Calculated properties

wurtzite MgSe in P63mc | PBEsol | unit cell volume (Z = 2): 104.6 Å³
Al4Se3S in P3m1 | r²SCAN+D3(BJ) | unit cell volume: 192.1 Å³ | number of formula units Z: 1 | volume per atom: 24.02 Å³
BeRbAs in P63/mmc | r²SCAN+rVV10 | cell volume V (Z = 2): 144.5 Å³
MoTa11 in Immm | HSE06 | cell volume (24 atoms): 428.5 Å³
NiCu3 in Pm-3m | EAM (force field) | unit-cell volume: 47.05 Å³ | number of atoms in the cell: 4 | volume per atom: 11.76 Å³
PbSi7C8 in P3m1 | PBEsol | unit cell volume (Z = 1): 179.1 Å³ | volume per atom: 11.20 Å³
beta-HgS in F-43m | MACE-MPA-0 (machine-learned potential) | conventional cell volume: 217.1 Å³ | number of formula units Z: 4
Rb4VBr6 in R-3c | r²SCAN+U+rVV10 | volume of the unit cell (hexagonal axes, 66 atoms): 2284 Å³ | volume per atom: 34.60 Å³
LaPd2Ga2 in I4/mmm | r2SCAN | cell volume V (10 atoms): 197.2 Å³
CeRhAs in Pnma | LDA | volume of the unit cell (Z = 4): 226.2 Å³
CrSn3Ge12Te16 in R3m | r2SCAN | unit-cell volume (hexagonal axes): 2761 Å³ | number of formula units Z: 3 | volume per atom: 28.76 Å³
V3CAs in Cmcm | PBEsol | volume of the conventional unit cell: 234.5 Å³ | number of atoms in the cell: 20
Mn3InC in Pm-3m | PBEsol | volume of the unit cell: 57.50 Å³ | number of formula units Z: 1 | volume per atom: 11.50 Å³
CuMn4C2As in P-6m2 | BEEF-vdW | volume of the unit cell (8 atoms): 90.16 Å³
BaCeO3 in Pm-3m | r²SCAN+rVV10 | unit-cell volume (5 atoms): 86.90 Å³ | volume per atom: 17.38 Å³
MgAl2Se4 in R-3m | r²SCAN+rVV10 | unit cell volume (hexagonal axes): 502.9 Å³ | number of formula units Z: 3
Sr8Si3GeO16 in P1 | rigid-ion Morse (force field) | unit cell volume (28 atoms): 416.6 Å³
WV7N8 in P-3m1 | PET-OMat-S (machine-learned potential) | unit cell volume (Z = 1): 143.2 Å³
PbBi2S4 in R-3m | r²SCAN+rVV10 | volume of the unit cell (hexagonal axes): 548.9 Å³ | number of formula units Z: 3
AlGaNi2S5 in Pmma | r²SCAN+rVV10 | volume of the conventional unit cell: 650.5 Å³ | number of formula units Z: 4
NiFe7N2 in Fm-3m | r2SCAN | cell volume V (Z = 4): 431.2 Å³ | volume per atom: 10.78 Å³
Pd6Se in Pnma | r2SCAN | volume of the unit cell: 446.3 Å³ | number of atoms in the cell: 28
TaFeLaBaO6 in I-4 | MACE-MPA-0 (machine-learned potential) | conventional cell volume: 281.0 Å³ | number of atoms in the cell: 20
CuIn2 in Cmmm | LDA | cell volume (12 atoms): 230.9 Å³
Rb2CsP in Fm-3m | PBEsol+D3(BJ) | cell volume (Z = 4): 528.9 Å³
ZrN in P63/mmc | r²SCAN+rVV10 | unit cell volume: 96.08 Å³ | number of atoms in the cell: 8
Pd6FeMn3 in Cm | r2SCAN | cell volume: 293.2 Å³ | number of atoms in the cell: 20
Sn3Mg2Sc in Cmmm | r2SCAN | cell volume V (12 atoms): 274.7 Å³ | volume per atom: 22.89 Å³
BiP5O14 in Pnma | r2SCAN | volume of the unit cell (Z = 4): 1038 Å³ | volume per atom: 12.97 Å³
Cr2Mo3 in P4/mmm | PET-OMat-S (machine-learned potential) | cell volume V (Z = 2): 141.6 Å³
MoNbLaKO6 in C2/m | r2SCAN | unit cell volume (Z = 4): 521.2 Å³
InAu2Si3 in P-4m2 | optB88-vdW | unit cell volume (6 atoms): 122.1 Å³ | volume per atom: 20.35 Å³